Computed values

When tetragonal NbCs2I2Cl4 (I4/mmm) is calculated with r²SCAN+rVV10, the effective mass of electrons is 2.40 m0.
When monoclinic Cs2FrI3Cl6 (C2/m) is calculated with r2SCAN meta-GGA, the effective mass of electrons is 1.02 m0.
When monoclinic Ni2PtPdZr4Si4 (Pm) is calculated with r2SCAN meta-GGA, the effective mass of electrons is 0.91 m0.
We ran r²SCAN+rVV10 on triclinic C15H11NO3S (P-1) and found that its effective mass of electrons is 3.90 m0.
When monoclinic InAtBr (Cm) is calculated with r²SCAN+rVV10, the effective mass of electrons is 0.98 m0.
When Cs2NbI2Br4 (I4/mmm) is calculated with r²SCAN+rVV10, the effective mass of electrons is 1.90 m0.
We ran HSE06+D3 on monoclinic C10H10F6ClN2P (C2/m) (under +3% shear between [100] and [010]) and found that its effective mass of electrons is 3.43 m0.
We ran GLLB-SC on a two-dimensional structure of PbFCl and found that its effective mass of electrons is 0.60 m0.